Computed values

Q: What does hybrid DFT (HSE06) give for NOS2Y3 (space group C2/m, #12)?
A: The computed energy gap is 3.2 eV.

Q: What does hybrid DFT (HSE06) give for YbRh2Ge2 (space group I4/mmm)?
A: The computed energy gap is 0.0 eV.